DFT results

At the DFT-r2SCAN level, MgZr2As2 [P4/mbm] shows a mean Bader basin volume (Mg) of 9.8 Å³, a mean Bader basin volume (Zr) of 16.3 Å³ and a mean Bader basin volume (As) of 27.4 Å³.
At the DFT-r2SCAN level, Y2Ni3CuGe4 [P-4m2] shows a mean Bader basin volume (Y) of 15.1 Å³, a mean Bader basin volume (Ni) of 14.6 Å³, a mean Bader basin volume (Cu) of 14.1 Å³ and a mean Bader basin volume (Ge) of 17.8 Å³.
According to DFT-r2SCAN, CaPd2Sn [R-3m] has a mean Bader basin volume (Ca) of 13.9 Å³, a mean Bader basin volume (Pd) of 23.6 Å³ and a mean Bader basin volume (Sn) of 24.0 Å³.
At the DFT-r2SCAN level, Ca6Ga2Bi [Immm] shows a mean Bader basin volume (Ca) of 19.4 Å³, a mean Bader basin volume (Ga) of 47.4 Å³ and a mean Bader basin volume (Bi) of 64.3 Å³.
At the r2SCAN+rVV10 level, diindium pentatelluride(II) [C2/c] shows a mean Bader basin volume (In) of 22.9 Å³ and a mean Bader basin volume (Te) of 39.8 Å³.
At the DFT-r2SCAN level, ScGa3N4 [Cm] shows a mean Bader basin volume (Sc) of 9.5 Å³, a mean Bader basin volume (Ga) of 9.7 Å³ and a mean Bader basin volume (N) of 14.6 Å³.
According to DFT-r2SCAN, Y2Zr2O7 [C2/m] has a mean Bader basin volume (Y) of 13.4 Å³, a mean Bader basin volume (Zr) of 11.7 Å³ and a mean Bader basin volume (O) of 18.5 Å³.
According to DFT-r2SCAN, Y2AgSn3 [Fmmm] has a mean Bader basin volume (Y) of 17.9 Å³, a mean Bader basin volume (Ag) of 23.9 Å³ and a mean Bader basin volume (Sn) of 29.8 Å³.